Computed values

crystal	symmetry	method	result
Mg3Au2Zn7	R-3m	DFT (r2SCAN)	plasma frequency 5.03 eV; rms Fermi velocity 8.93 ×10⁵ m/s; resistivity times mean free path 18.5 ×10⁻¹⁶ Ω m²; lowest plasma frequency 4.69 eV; highest plasma frequency 5.64 eV; resistivity times mean free path along best axis 14.6 ×10⁻¹⁶ Ω m²
cubic BiAu	Fm-3m	WC	density of states within about 0.2 eV of the Fermi level 0.493 states/eV per atom; mean Fermi velocity 12.78 10⁵ m/s
tetragonal Pt₉NiFe₂	P4/mmm	DFT (r2SCAN)	magnetic moment 0.90 μB/atom
tetragonal Cu₂Pt₂Y	I4/mmm	DFT (r2SCAN)	interband ε2 (0.5 eV) 47; interband ε2 (0.75 eV) 46; interband ε2 (1 eV) 25; interband ε2 (1.25 eV) 17; interband ε2 (1.5 eV) 18; interband ε2 (2 eV) 19